Calculated properties

* monoclinic AlHTe (space group P2₁/c): PET-MAD, harmonic, at constant volume, on a structure that the potential relaxed and DFT didn't lattice specific heat Cv at 298 K (harmonic phonons, ML potential) 52.5 J/(mol K)
* monoclinic RhPdZn₄ (space group C2/m): r2SCAN energy above the convex hull 64 meV atom⁻¹, cohesive energy Ec 2.96 eV per atom, density of states at the Fermi level 0.29 per eV per atom, bare linear specific-heat coefficient γb 4.14 mJ/(mol K²), ρ 9.49 g/cc
* HfVCAs (space group P63mc): r2SCAN energy above the convex hull 59 meV atom⁻¹, cohesive energy Ec 6.20 eV per atom, density of states at the Fermi level 0.18 per eV per atom, bare linear specific-heat coefficient γb 1.68 mJ/(mol K²), ρ 9.58 g/cc, formation energy with SOC -0.826 eV per atom
* rhombohedral SrCuAu₄In₂ (space group R3̄m): r2SCAN energy above the convex hull 81 meV atom⁻¹, cohesive energy Ec 3.40 eV per atom, density of states at the Fermi level 0.34 per eV per atom, bare linear specific-heat coefficient γb 6.32 mJ/(mol K²), ρ 11.35 g/cc, formation energy with SOC -0.377 eV per atom
* trigonal CoAs₂O₆ (space group P3̄1m): r2SCAN+U Cv (T = 50 K) 13.5 J/(mol K), Cv (T = 100 K) 47.7 J/(mol K), Cv (T = 200 K) 110.7 J/(mol K), Cv (T = 298 K) 153.0 J/(mol K), Cv (T = 600 K) 201.6 J/(mol K), Cv (T = 1000 K) 215.1 J/(mol K)
* orthorhombic Cr₄Cu₂CN (space group Pmm2), -0.75% [001] uniaxial strain: PBEsol+DMFT Sommerfeld coefficient 22.040 mJ/(mol K²)
* tetragonal Co₂Ni(110) surface (space group I4/mmm), 6.9 Å thin film: PBEsol+DMFT Sommerfeld coefficient 71.49 mJ/(mol K²)
* tetragonal VPtGa(110) surface (space group I4mm), 3.9 Å thin film: PBEsol+DMFT Sommerfeld coefficient 14.019 mJ/(mol K²)
* tetragonal Ag₆CrSiO₈ (space group I4₁/amd): r2SCAN energy above the convex hull 0.0 meV atom⁻¹, cohesive energy Ec 4.15 eV per atom, density of states at the Fermi level 0.04 per eV per atom, bare linear specific-heat coefficient γb 1.4 mJ/(mol K²), ρ 6.45 g/cc
* orthorhombic La₄Fe (space group Fdd2): r2SCAN energy above the convex hull 147 meV atom⁻¹, cohesive energy Ec 3.93 eV per atom, density of states at the Fermi level 0.90 per eV per atom, bare linear specific-heat coefficient γb 10.65 mJ/(mol K²), ρ 5.88 g/cc
* cubic Mg₂NiAg (space group Fm3̄m): PBEsol lowest ω_opt(Γ) (< 0 if imaginary) 103.8 1/cm, average linear thermal expansion coefficient at 300 K 18.46 10⁻⁶/K, Grüneisen coefficient at a temperature of 300 K 1.861, Cp at 300 K 97.16 J/(mol K), entropy (298.15 K) 136.20 J/(mol K)
* tetragonal CaVF₄ (space group I4₁md): r2SCAN+U Cv (T = 50 K) 23.4 J/(mol K), Cv (T = 100 K) 61.8 J/(mol K), Cv (T = 200 K) 109.2 J/(mol K), Cv (T = 298 K) 128.4 J/(mol K), Cv (T = 600 K) 144.0 J/(mol K), Cv (T = 1000 K) 147.6 J/(mol K)
* zinc-blende SnC: PET-OMAD-S (machine-learned potential) average linear thermal expansion coefficient at 300 K 4.358 10⁻⁶/K, Grüneisen coefficient at a temperature of 300 K 0.870, Cp at 300 K 37.16 J/(mol K), entropy (298.15 K) 41.06 J/(mol K)
* CrRu2In (space group R-3m): PBEsol+DMFT (remark: not the ground state) Sommerfeld coefficient 31.240 mJ/(mol K²)
* orthorhombic ScZr₂C₂ (space group Immm): r2SCAN energy above the convex hull 58 meV atom⁻¹, cohesive energy Ec 6.90 eV per atom, density of states at the Fermi level 0.43 per eV per atom, bare linear specific-heat coefficient γb 5.00 mJ/(mol K²), ρ 5.32 g/cc
* rhombohedral Sr₃ZnPtO₆ (space group R3̄c): r2SCAN Cv (T = 50 K) 46 J/(mol K), Cv (T = 100 K) 117 J/(mol K), Cv (T = 200 K) 194 J/(mol K), Cv (T = 298 K) 228 J/(mol K), Cv (T = 600 K) 261 J/(mol K), Cv (T = 1000 K) 270 J/(mol K)